TaNCl2 (space group C2/m) / DD-RSH-CAM with spin-orbit coupling / theoretical E$_{g}$ 4.0 eV
LiVCl$_{4}$ (space group P-1) / r2SCAN+U+rVV10 / 1D u$_{rms}$(Li) at 0 K 0.101 Å / 1D u$_{rms}$(V) at 0 K 0.047 Å / 1D u$_{rms}$(Cl) at 0 K 0.057 Å